First-principles data

Formula, Space group, Method, Mean atomic volume [A^3/atom]
Hf2Zn, I4/mmm, DFT (r2SCAN), 19.5
Sr4Nb5O15, C2/m, DFT (r2SCAN), 13.4